First-principles data

r2SCAN+rVV10 predicts that monoclinic CaCd(OH)₄ [Pm] has a unit cell volume (10 atoms) of 99.40 Å³ and a volume per atom of 9.940 Å³.
r²SCAN predicts that cubic vanadium nitride has a unit cell volume of 69.24 Å³ and a number of formula units Z of 4.
r²SCAN gives Ru4AlSi3 [R3] a conventional cell volume (hexagonal axes, Z = 3) of 315.4 Å³.
TPSS gives Ti6HfAl [P-6m2] a cell volume V (Z = 1) of 139.0 Å³ and a volume per atom of 17.38 Å³.
r²SCAN gives La2Co3Si5 [Ibam] a conventional cell volume of 645.6 Å³ and a number of atoms in the cell of 40.
PBE+D3(BJ) predicts that orthorhombic TaIrTe₄ (tantalum iridium telluride) [Pmn2₁] has a unit cell volume of 606.0 Å³, a number of atoms in the cell of 24 and a volume per atom of 25.25 Å³.
r²SCAN predicts that Mn5Ru [Amm2] has a unit cell volume of 131.8 Å³ and a number of formula units Z of 2.
HSE gives monoclinic Ir₂SiS₃ [P2₁] a cell volume (Z = 2) of 182.0 Å³.
r²SCAN gives monoclinic CuAgZnSiSe₂Te₂ [C2] a unit cell volume of 405.6 Å³ and a number of atoms in the cell of 16.
PET-OMat-S+D3(BJ) (machine-learned potential) predicts that GaAl4PAs4 [R3m] has a cell volume V (hexagonal axes) of 667.9 Å³, a number of formula units Z of 3 and a volume per atom of 22.26 Å³.
r²SCAN gives trigonal Li₃Ag₂Sc₃In₂O₁₀ [P3̄m1] a cell volume V (20 atoms) of 237.4 Å³.
GGA-PBEsol gives monoclinic Lu₃S₄ [C2/m] a unit cell volume of 302.1 Å³ and a number of atoms in the cell of 14.
HSE12 predicts that hexagonal CoCu [P6₃/mmc] has a conventional cell volume of 47.38 Å³ and a number of formula units Z of 2.
PET-OMat-S (machine-learned potential) predicts that tetragonal NaFeI₄ [I4̄] has a volume of the unit cell (Z = 2) of 601.8 Å³ and a volume per atom of 50.15 Å³.
optB88-vdW predicts that monoclinic AlB₃Sb₃As [Pm] has a unit cell volume of 159.4 Å³, a number of atoms in the cell of 8 and a volume per atom of 19.92 Å³.
r²SCAN predicts that rhombohedral ScHf₂Co₉ [R3̄m] has a cell volume V (hexagonal axes) of 474.5 Å³ and a number of atoms in the cell of 36.
LAK gives δ1-molybdenum mononitride a unit cell volume (2 atoms) of 20.79 Å³ and a volume per atom of 10.39 Å³.
GGA-PBEsol predicts that TaTiCrRu [P4mm] has a unit cell volume (Z = 1) of 57.36 Å³.
SevenNet-0+D3(BJ) (machine-learned potential) predicts that rhombohedral MgAcSiBr [R3̄m] has a cell volume V (hexagonal axes) of 673.1 Å³ and a number of atoms in the cell of 24.
SevenNet-0 (machine-learned potential) predicts that trigonal Li₃TbBi₂ [P3̄m1] has a volume of the unit cell of 138.6 Å³, a number of atoms in the cell of 6 and a volume per atom of 23.09 Å³.
PET-MAD-S 1.6+D3(BJ) (machine-learned potential) gives monoclinic Mg₂CdHgI₈ [Pm] a volume of the unit cell of 481.7 Å³, a number of formula units Z of 1 and a volume per atom of 40.14 Å³.
r2SCAN+rVV10 predicts that trigonal TaWS₂Se₂ [P3m1] has a cell volume V of 120.6 Å³ and a number of atoms in the cell of 6.
GGA-PBE gives rhombohedral Pd₃In₃Sn₂ [R3m] a volume of the conventional unit cell (hexagonal axes, Z = 3) of 540.6 Å³ and a volume per atom of 22.52 Å³.
PBE+D3 gives monoclinic B₂NP [Cm] a conventional cell volume (Z = 2) of 78.41 Å³.
GGA-PBEsol gives orthorhombic Pb₃Se₄ [Pbam] a unit cell volume of 392.7 Å³ and a number of formula units Z of 2.
GGA-PBEsol gives monoclinic Ba₄PdPt₃Te₄ [C2] a volume of the unit cell of 675.6 Å³, a number of atoms in the cell of 24 and a volume per atom of 28.15 Å³.
LAK gives tetragonal WReO₆ [P4/mmm] a volume of the conventional unit cell (Z = 1) of 109.8 Å³ and a volume per atom of 13.73 Å³.
r²SCAN gives tetragonal Mo₅Ge₃ [I4/mcm] a unit cell volume of 480.8 Å³ and a number of atoms in the cell of 32.
r²SCAN gives tetragonal Ra₅Ge₃ [I4/mcm] a unit cell volume (Z = 4) of 1335 Å³ and a volume per atom of 41.71 Å³.
PET-OMat-S (machine-learned potential) gives trigonal PdCo₂PtGe₂ [P3m1] a unit-cell volume of 84.18 Å³ and a number of atoms in the cell of 6.
r2SCAN+rVV10 predicts that LaEu2 [R-3m] has a conventional cell volume (hexagonal axes, Z = 3) of 355.7 Å³ and a volume per atom of 39.52 Å³.
r2SCAN+rVV10 predicts that Fr2NaSbI6 [I4/m] has a conventional cell volume (Z = 2) of 891.8 Å³ and a volume per atom of 44.59 Å³.